Simulation summary

AsAuCa (space group #186) by GGA-PBEsol -> lowest zone-centre optic mode frequency (negative when imaginary) 50.38 cm^-1, linear CTE α_avg (300 K) 17.73 ppm/K, α_⊥c(300 K) 11.76 ppm/K, linear expansion coefficient α_∥c at 300 K 29.68 ppm/K, Grüneisen γ(300 K) 1.567, isobaric heat capacity at 300 K 73.95 J/(mol K)
NW (space group #62) by GGA-PBEsol -> lowest zone-centre optic mode frequency (negative when imaginary) 33.68 cm^-1, linear CTE α_avg (300 K) 5.294 ppm/K, Grüneisen γ(300 K) 1.915, isobaric heat capacity at 300 K 39.50 J/(mol K), S(298.15 K) 41.80 J/(mol K)